Calculated properties

Calculations on a (0 1 0)-oriented surface of Mn₂ScYCSi₂ [No. 8] (3.7 Å film) with PBEsol+DMFT yield a maximum dynamically screened moment of a d shell in the paramagnetic state of 3.020 μ_B and an instantaneous d-shell moment (maximum over sites) of 3.292 μ_B. With PET-OMat-S (machine-learned potential), we obtain for AuK₃C₄N₄ [No. 161] a min. optical phonon freq. at Γ (imag. as negative) of 17.55 cm-1. Calculations on a-Ge-Se-Te (35 at.% Se and 21 at.% Te, balance Ge) with r²SCAN+rVV10 (remark: a learned potential made the glass; its conductivities tend to be high) yield a Cahill-Pohl lower limit to the thermal conductivity at 300 K of 0.31 W/(m·K), a Cahill minimum lattice thermal conductivity κ_min at high temperature of 0.32 W/(m·K), a longitudinal elastic wave speed of 2.54 km/s and a transverse acoustic velocity of 1.40 km/s. Calculations on MoGaSbO₆ [No. 102] with HSE06 yield an electronic part of the relative permittivity (εel) of 4.82, an index of refraction (n) of 2.20, a n_max − n_min of 0.152, a normal-incidence reflectance below the band gap of 0.140 and a clamped-ion polarisability of 13.3 Å³ per formula unit. With r2SCAN, we obtain for Sr4PtAg [C2/c] an average Bader volume of Sr of 28.8 Å^3, an average Bader volume of Pt of 55.7 Å^3 and an average Bader volume of Ag of 63.7 Å^3. With HSE06+D3, we obtain for ordered Hg₀.₅Zn₀.₅SnAs₂ [No. 82] a calculated smallest direct gap of 0.27 eV, a calculated band gap with SOC of 0.14 eV, a theoretical density of 6.48 g/cm³ and an E_hull (compound itself excluded from the hull) of 18 meV atom⁻¹. Calculations on SnAuLa [No. 194] with WC yield a density of states N(E) averaged over approximately EF ± 0.2 eV of 0.358 states/eV per atom. With r²SCAN+rVV10, we obtain for SbAs₂P [No. 6] (at 600 K) a median vg of heat-carrying phonons along the direction of lowest κ of 1.1 km/s and a median relaxation time of heat-carrying phonons along the lowest-κ direction of 7.7 ps. With r2SCAN, we obtain for BaLa2Sc2O7 [P42/mnm] a Vzz at the Ba nucleus of -8.45 ×10²¹ V/m², a ηQ(Ba) of 0.69, a size of the Ba NMR quadrupolar coupling CQ of 48.2 MHz, a position of the highest-frequency peak in the barium NQR spectrum of 26.0 MHz, a Vzz at the La nucleus of 9.41 ×10²¹ V/m² and a ηQ(La) of 0.98. Calculations on InGeGaTe3 [P3m1] with r2SCAN yield an e-ph resistivity at 300 K (I ∥ ab) of 73.07 μΩ-cm, a phonon resistivity ρph parallel to c at T = 300 K of 64.27 μΩ-cm, a λep of 0.653 and a mean free path le of conduction electrons at 300 K of 4.351 nm. With PBEsol, we obtain for Ni5Ir [C2/m] a bulk modulus K of 241 GPa. Calculations on HoNiAl [P-62m] with r2SCAN yield an ε1 at 633 nm of 4.7 and an ε2 at 633 nm of 20. Calculations on V2O(PO4)2 [Pnma] with r²SCAN+U yield an electron effective mass along [010] of 30 mₑ and an a-axis electron effective mass of 35 mₑ. With r²SCAN+U, we obtain for a (1 0 0)-oriented surface of CrBaF₄ [No. 140] (terminated by 2 F, with BaCr beneath) an E_surf of 0.47 J/m2. Calculations on a (1 0 0)-oriented surface of ordered Hf₀.₄Zr₀.₆C [No. 12] (9.5 Å film) with HISS (remark: doubtful: it includes the strain energy of another functional's geometry) yield an E_surf of 4.31 J/m2. Calculations on a (1 1 0)-oriented surface of ordered InP₀.₅Sb₀.₅ [No. 122] (4.4 Å film) with rMS-RPBEl (remark: doubtful: it includes the strain energy of another functional's geometry) yield an E_surf of 0.31 J/m2. With PET-MAD-S 1.6 (machine-learned potential), we obtain for ZrLiNaSe₃ [No. 12] (+0.8% biaxial strain in the (001) plane) (remark: without LO-TO splitting) a highest optical phonon frequency at Γ of 277 cm-1. Calculations on cubic YZn(110) grown on rhombohedral strontium nitride bromide (101̄4) with r²SCAN+rVV10 (remark: this method failed a lab check: work of separation) yield an interface separation energy of 0.88 J/m2. With r2SCAN, we obtain for a (1 1 0)-oriented surface of Tl₅Sm₃ [No. 63] (Tl-terminated, with Sm beneath) an outward relaxation of surface Tl atoms relative to the slab center of -0.17 Å. With r2SCAN, we obtain for LaTaN3 [P21/c] an average Bader volume of La of 18.5 Å^3, an average Bader volume of Ta of 10.7 Å^3 and an average Bader volume of N of 13.0 Å^3. Calculations on imiterite (HgAg₂S₂) [No. 14] with BSE on r²SCAN yield a S K-edge linear dichroism of 0.36 Mb and a redshift of the first sulfur K-edge peak from the conduction band onset by the Bethe-Salpeter equation of -0.7 eV. Calculations on PtGe₂ [No. 225] with r2SCAN yield an E_f of -0.27 eV/atom. Calculations on In₃Au₂PtY₂Gd [No. 38] with r2SCAN yield a Gd 5d contribution to N(EF) in states per eV per Gd atom of 0.56, a Gd 4f contribution to N(EF) in states per eV per Gd atom of 0.031, an Y 4d contribution to N(EF) in states per eV per Y atom of 0.57, a Pt 5d contribution to N(EF) in states per eV per Pt atom of 0.14, an Au 5d contribution to N(EF) in states per eV per Au atom of 0.053 and an In 5s contribution to N(EF) in states per eV per In atom of 0.024. Calculations on a native hafnium interstitial (Hfᵢ) in HfTl₂Se₃ [No. 11] (in the growth that favours it most) with r²SCAN+rVV10 with HSE06 band edges (remark: further charges may be stable) yield a ΔHf (EF = E_VBM + Eg/2) of 3.06 eV. Calculations on ordered IrGe₀.₇₅Si₀.₂₅ [No. 6] with r2SCAN yield a stiffness coefficient c11 of 405 GPa, a stiffness coefficient c12 of 160 GPa, a stiffness coefficient c13 of 130 GPa, a stiffness coefficient c22 of 193 GPa, a stiffness coefficient c23 of 167 GPa and a stiffness coefficient c33 of 290 GPa. With r²SCAN+rVV10, we obtain for AmCuRb₂Cl₆ [No. 12] an EF-referenced center of mass of the occupied Am 5f partial DOS of -0.82 eV, an occupation n_3p per Cl atom of 5.5 and an EF-referenced center of mass of the occupied Cl 3p partial DOS of -3.82 eV. With r2SCAN, we obtain for CoCu₂Sc [No. 123] a density of states N(E) averaged over approximately EF ± 0.2 eV of 0.204 states/eV per atom and a mean magnitude of the group velocity on the Fermi surface of 4.013 10⁵ m/s. Calculations on V₂MnTe₄ [No. 12] with r2SCAN yield an occupation n_5p per Te atom of 4.6 and an EF-referenced center of mass of the occupied Te 5p partial DOS of -3.21 eV. Calculations on GaCo₃ [No. 139] with r2SCAN yield a DOS(EF) of 0.57 per eV per atom. Calculations on AlAgSi₂O₆ [No. 15] with HSE06 yield an electronic part of the relative permittivity (εel) of 2.64, an index of refraction (n) of 1.62, a n_max − n_min of 0.045, a normal-incidence reflectance below the band gap of 0.057 and a clamped-ion polarisability of 11.0 Å³ per formula unit. Calculations on Mo₈Ta [No. 139] with r2SCAN (remark: metallic, and in good metals electrons carry most of the heat) yield a bulk-to-shear modulus ratio of 2.14, a longitudinal sound velocity of 6.25 km/s, a transverse speed of sound of 3.36 km/s, an average speed of sound of 3.75 km/s, a T_Debye of 444 K and a minimum lattice thermal conductivity κ_min of 1.1 W/(m·K). Calculations on Y₂GeS₅ [No. 14] with r2SCAN yield an E_f of -1.61 eV/atom.